Simulation summary

Compound; Space group; Functional; Result
C12H8Ag2N8O6; C2/c; r2SCAN+rVV10 shifted to the HSE06 gap; "n (λ = 589 nm, E at 27° to c) 1.70; n (E ∥ b, λ = 589 nm) 2.19; refractive index at 589 nm in a direction 30° from the a axis 2.34"
La2OSe2; Pnma; r2SCAN+rVV10; "nearest-neighbour La–O distance 2.37 Å; nearest-neighbour La–Se distance 2.97 Å"